DFT results

| Formula | Space group | Method | Result |
|---|---|---|---|
| CoNi3CuAl5 | P4mm | r²SCAN | conventional cell volume 118.9 Å³; number of formula units Z 1 |
| Bi2CoFeO6 | P4mm | r2SCAN+U | conventional cell volume (Z = 1) 132.1 Å³; volume per atom 13.21 Å³ |
| Zr2TiPd3GeSi2 | Imm2 | PBEsol | conventional cell volume 321.4 Å³; number of formula units Z 2 |
| CuMnF4 | P2/c | r2SCAN+U | conventional cell volume 144.2 Å³; number of formula units Z 2; volume per atom 12.02 Å³ |
| SnGeTe2 | R-3m | PBE+D2 | conventional cell volume (hexagonal axes) 339.0 Å³; number of formula units Z 3 |
| Mn2GeSe5 | P-1 | r2SCAN+rVV10 | conventional cell volume (32 atoms) 709.4 Å³ |
| ErFe2Au2Al8 | Cmcm | PBE | conventional cell volume (Z = 4) 837.7 Å³ |
| CoNiGeSi | P21 | PBEsol | conventional cell volume 92.10 Å³; number of atoms in the cell 8 |